Within r2SCAN, MnCu7Zn4 in P-1 is found to have a states at the Fermi level of 0.27 per eV per atom.